{"compound": "orthorhombic GaB₃N₂As₂", "space_group": "#25", "method": "GFN1-xTB (tight binding)", "remark": "doubtful: it relaxed to a cell whose proportions differ from the given one's by over 8%", "cell volume V [Å³]": 112.8, "number of formula units Z": 1, "volume per atom [Å³]": 14.10}